Computed values

formula & symmetry & system & theory & remark & result \\
\hline
VSe2F5 & #2 & - & r2SCAN+U+rVV10 & - & total magnetic moment per atom 0.0 μ_B/atom \\
CsCuFe2Se3S & #7 & - & DFT-r2SCAN & - & theoretical density 4.13 g/cm³; ΔE vs. competing phases 30 meV per atom; cohesive energy E_c 3.75 eV per atom \\
La9Rh2Sn3 & #164 & - & DFT-r2SCAN & - & formation energy from the elements -0.6 eV per atom \\
Ti4MnRu3 & #123 & - & DFT-r2SCAN & - & CIELAB lightness L* 80; colour parameter a* 1; b* 0.00; C* (CIELAB color) 1 \\
β-Ga2O3 & C2/m & C on O's site next to Ca on Ga's site & DFT-HSE06 & the host may rearrange around C_O–Ca_Ga(+3); C_O–Ca_Ga(+3) may not be converged & pairing energy (E_F = E_v + E_g/2, isolated defects minus complex) 1.39 eV \\
K2VCl3F & #71 & (010) surface, 4.9 Å thick & DFT-r2SCAN & not the ground state & surface ionization energy 3.4 eV \\
Mn6GaSn & #123 & - & MACE-MPA-0 (machine-learned potential) & not the ground state & formation energy from the elements 0.0 eV per atom \\
Ba2AuGa3Ge4 & #115 & - & DFT-r2SCAN & - & total DOS at the Fermi energy calculated with SOC 0.33 per eV per atom \\
Nb2MoVS8 & Pmm2 & - & DFT-r2SCAN & - & DOS within ~0.4 eV of E_F 0.360 states/eV per atom; spin polarisation in the vicinity of the Fermi level -19.60 %; largest single-site spin moment (m_max) 1.293 μ_B \\
Ca4CuAg & #15 & - & DFT-r2SCAN & - & Fermi-level DOS projected onto Ca 3d orbitals (per eV per Ca atom) 0.57; Fermi-level DOS projected onto Cu 3d orbitals (per eV per Cu atom) 0.042; Fermi-level DOS projected onto Ag 4d orbitals (per eV per Ag atom) 0.026 \\
Ca2Ir2AlSn3 & #8 & - & DFT-r2SCAN & - & mean atomic volume 22 A^3/atom \\
Sn4CSi3 & #38 & (001)-plane biaxial strain: -0.5% & DFT-HSE06 & - & theoretical band gap E_g 0.0 eV \\
R-3c Al2O3(0001) on R-3m RbNdS2(0001) & - & - & r2SCAN+rVV10 with HSE06 band edges & 4f levels left out & valence band offset (Al2O3 relative to RbNdS2) -2.67 eV; conduction band offset (Al2O3 relative to RbNdS2) 2.45 eV \\
InSiSe3 & #162 & at a temperature of 300 K & r2SCAN+rVV10 & - & phononic part of the thermal conductivity 3.4 W/m·K; lattice thermal conductivity κ_pure of isotopically pure material 3.4 W/m·K; lattice thermal conductivity at a grain size of 100 nm 2.0 W/m·K; lattice contribution to the thermal diffusivity 2.2 mm²/s; volumetric specific heat at constant volume 1.52 MJ/(m³ K); heat-capacity-weighted anharmonic phonon linewidth as a percentage of frequency 1.8 \\
Ti9C2N4 & P-3c1 & - & DFT-r2SCAN & - & modulus of rigidity 122 GPa; modulus of elasticity 312 GPa; Poisson coefficient 0.27; theoretical density 4.97 g/cm³; modulus of hydrostatic compression 230 GPa; elastic anisotropy (universal index) 0.15 \\
Mg2NiGa3 & #63 & - & DFT-r2SCAN & - & formation energy from the elements -0.2 eV per atom \\